Simulation summary

At the G₀W₀@HSE06 with spin-orbit coupling level, LiSnAs (R-3m, rhombohedral) shows a signed inversion gap at the G0W0 level (negative when bands are inverted) of 0.07 eV, a class margin from G₀W₀ quasiparticle energies of 0.07 eV and a lasting inversion energy E_inv at the G_0W_0 level of 0.07 eV.